Calculated properties

Q: What does DFT-r2SCAN give for In9Au2Y3 (space group Immm, orthorhombic)?
A: The E_form is -0.5 eV/atom.

Task: estimate the DFT-r2SCAN result for AlMg30CuO32 (space group P4/mmm, tetragonal).
Answer: E_form -2.9 eV/atom

Task: estimate the DFT-r2SCAN result for Zn5O4S (space group Cmc21).
Answer: E_form -1.5 eV/atom

Q: What does r²SCAN+U give for AgFeC2O6 (space group R-3, rhombohedral)?
A: The E_form is -1.4 eV/atom.

Q: What does DFT-r2SCAN give for In2ScYO6 (space group R3, rhombohedral)?
A: The E_form is -2.8 eV/atom.

Task: estimate the DFT-r2SCAN result for Zr4NiSi4 (space group C2/m).
Answer: E_form -1.0 eV/atom

Task: estimate the r²SCAN+U result for La3FeO7 (space group Cmcm).
Answer: E_form -3.0 eV/atom

Q: What does DFT-r2SCAN give for La5Sn2Bi2 (space group Cmce)?
A: The E_form is -1.1 eV/atom.

Q: What does DFT-r2SCAN give for aluminum oxyfluoride (AlOF) (space group P-6m2, hexagonal)?
A: The E_form is -3.4 eV/atom.

Task: estimate the DFT-r2SCAN result for CoTi2S4 (space group C2/m).
Answer: E_form -1.3 eV/atom

Q: What does SevenNet-0 (machine-learned potential) give for LaCdSrBaTe4 (space group Imma, orthorhombic) (Imma order with 100% unlike pairs)?
A: The E_form is -1.4 eV/atom.

Q: What does DFT-r2SCAN give for HfAl2Ba3O8 (space group P-3m1, trigonal)?
A: The E_form is -3.3 eV/atom.

Q: What does DFT-r2SCAN give for Ga5Ag3Sr2 (space group Ibam, orthorhombic)?
A: The E_form is -0.4 eV/atom.

Q: What does DFT (LDA) give for Zn4Cd2S5Se (space group R3m, rhombohedral) (remark: doubtful: it includes the strain energy of another functional's geometry)?
A: The E_form is -0.7 eV/atom.

Task: estimate the DFT-PBEsol result for ZnPbSSe (space group P2/m, monoclinic).
Answer: E_form -0.3 eV/atom

Task: estimate the DFT-r2SCAN result for AlPt2CeSi (space group P4/nmm, tetragonal).
Answer: E_form -1.2 eV/atom

Task: estimate the PET-OMat-S (machine-learned potential) result for TaMoSi (space group P-62m).
Answer: E_form -0.5 eV/atom

Task: estimate the r²SCAN+rVV10 result for C10H6B2N4F4 (space group C2/m, monoclinic).
Answer: E_form -0.5 eV/atom

Task: estimate the r²SCAN+rVV10 result for PdTlTe (space group C2/m, monoclinic).
Answer: E_form -0.3 eV/atom

Task: estimate the r²SCAN+rVV10 result for TaAuSbS5 (space group Pm, monoclinic).
Answer: E_form -0.4 eV/atom

Q: What does DFT-HSE06 give for ZrMgN2 (space group P3m1, trigonal)?
A: The E_form is -1.4 eV/atom.

Q: What does DFT-r2SCAN give for Pb2GaNbO6 (space group P4/mmm)?
A: The E_form is -2.1 eV/atom.

Task: estimate the DFT-r2SCAN result for AlGa5Zn4 (space group P-1, triclinic).
Answer: E_form 0.1 eV/atom

Q: What does DFT-r2SCAN give for Mg2Hf2GeO8 (space group C2)?
A: The E_form is -2.9 eV/atom.